Pd8GaAs2 [Immm]
functional: r2SCAN
imaginary part of the dielectric constant due to interband transitions at 0.5 eV: 44
imaginary part of the dielectric constant due to interband transitions at 0.75 eV: 41
imaginary part of the dielectric constant due to interband transitions at 1 eV: 40
imaginary part of the dielectric constant due to interband transitions at 1.25 eV: 35
imaginary part of the dielectric constant due to interband transitions at 1.5 eV: 30
imaginary part of the dielectric constant due to interband transitions at 2 eV: 23

MoRhPt4 [C2/m]
functional: r2SCAN
mean atomic volume: 14.9 Å^3/atom

Sr2Ir5B4 [Fmmm], (001) surface, ending in half a plane of Ir over Sr
functional: r2SCAN
γ_surf: 2.17 J/m2

SrMg2MoN4 [Pmn2_1]
functional: r2SCAN
constant-volume specific heat capacity at 298 K: 0.514 J g⁻¹ K⁻¹

bilayer ruthenate Ca3Ru2O7, double counting: fixed, bands: r2scan, kelvin: 600
functional: r2SCAN+DMFT at 600 K with a fixed double counting
magnetic-ion contribution to the states at the poorer edge of the DMFT gap (0 if there is no gap or a wide band sets it): 0.00 %

MoO(AsO4) [P4/n]
functional: r2SCAN+U+rVV10
number of 4d electrons per molybdenum atom in filled states: 3.5
mean energy of the filled molybdenum 4d states measured from the valence band edge: -4.64 eV
number of 4s electrons per arsenic atom in filled states: 0.5
mean energy of the filled arsenic 4s states measured from the valence band edge: -9.99 eV
number of 4p electrons per arsenic atom in filled states: 1.1
mean energy of the filled arsenic 4p states measured from the valence band edge: -6.17 eV

CoS [P4/nmm]
functional: r2SCAN+rVV10
C_abs/V of a small sphere in water (400–700 nm): 14 μm²/μm³
C_abs/V of a small sphere in water (700–1350 nm): 7.1 μm²/μm³

PbEuI4 [P2/m]
functional: r2SCAN+rVV10
ΔE_hull: 4 meV per atom
cohesion energy: 3.18 eV/atom
volumetric mass density: 5.58 g/cm3
SOC-corrected formation energy: -1.235 eV/atom